First-principles data

At the PET-OMat-S (machine-learned potential) level, AgPd₃Zn₄ (R3̄m) shows a conventional cell volume (hexagonal axes, Z = 3) of 368.3 Å³.
According to DFT-LDA, TbVO₄ (I4₁/amd) has a unit cell volume (24 atoms) of 309.4 Å³.
According to PET-OMat-S (machine-learned potential), Ca6SeS5 (C2/m) has a volume of the unit cell of 573.5 Å³ and a number of formula units Z of 2.
At the r2SCAN meta-GGA level, CaSi₂ (P4₁32) shows a cell volume V (Z = 4) of 257.2 Å³ and a volume per atom of 21.43 Å³.
At the r2SCAN meta-GGA level, Sc4AsSe4 (I4/m) shows a cell volume (Z = 2) of 405.5 Å³.
According to rev-vdW-DF2, AuAlTe₂ (I4̄2d) has a unit cell volume (16 atoms) of 492.4 Å³ and a volume per atom of 30.77 Å³.
According to DFT (PBEsol), LuRuB₂ (Pnma) has a unit-cell volume of 186.2 Å³ and a number of atoms in the cell of 16.
According to DFT (PBEsol), Zr₄Fe₃RuCo₁₆ (P4̄3m) has a unit cell volume of 294.9 Å³, a number of atoms in the cell of 24 and a volume per atom of 12.29 Å³.
According to r2SCAN meta-GGA, NbAgCoNi₃ (R3m) has a volume of the conventional unit cell (hexagonal axes, 18 atoms) of 222.6 Å³.
According to r2SCAN meta-GGA, DyCu4Al8 (I4/mmm) has a conventional cell volume (Z = 2) of 388.2 Å³.
According to MACE-MPA-0 (machine-learned potential), wurtzite AlAs has a unit cell volume (Z = 2) of 94.04 Å³.
According to HSE06+D3, Sb2Te3 (P-3m1) has a conventional cell volume (5 atoms) of 164.9 Å³.
At the r2SCAN meta-GGA level, chalcopyrite ZnSiSb₂ shows a volume of the unit cell (16 atoms) of 439.4 Å³.
According to r2SCAN+rVV10, Bi₂Nb₅O₄ (I4/mmm) has a unit cell volume of 389.6 Å³ and a number of formula units Z of 2.
According to r2SCAN+rVV10, Co₃NiSi₈ (Pm3̄m) has a cell volume (Z = 1) of 150.2 Å³.
At the PET-OMAD-S+D3(BJ) (machine-learned potential) level, MoO₃ (Ama2) shows a volume of the conventional unit cell (Z = 4) of 244.5 Å³ and a volume per atom of 15.28 Å³.
At the HSE06 hybrid DFT level, CoAl₄As₄Se (R3m) shows a cell volume V (hexagonal axes) of 687.3 Å³, a number of atoms in the cell of 30 and a volume per atom of 22.91 Å³.
According to r2SCAN+rVV10, CsGaTe₂ (P4₁2₁2) has a volume of the unit cell of 2493 Å³ and a number of formula units Z of 16.
At the r2SCAN meta-GGA level, ScHf₂N (P2/m) shows a unit cell volume of 1354 Å³, a number of atoms in the cell of 80 and a volume per atom of 16.93 Å³.
At the DFT-LDA level, ZrGe₂SiS₈ (C2/m) shows a unit cell volume (Z = 2) of 443.7 Å³ and a volume per atom of 18.49 Å³.
At the SOGGA level, Mg₃Zn₅O₈ (P3m1) shows a cell volume V of 188.9 Å³, a number of formula units Z of 1 and a volume per atom of 11.81 Å³.
At the r2SCAN meta-GGA level, In₆As₅Sb (P3m1) shows a unit cell volume (Z = 1) of 355.4 Å³.
According to r2SCAN+rVV10, Ca₈Bi₄H₂O (I4/mmm) has a unit-cell volume (30 atoms) of 742.2 Å³.
According to PBEsol0, CaZnSeTe (R3m) has a unit cell volume (hexagonal axes) of 368.1 Å³, a number of formula units Z of 3 and a volume per atom of 30.67 Å³.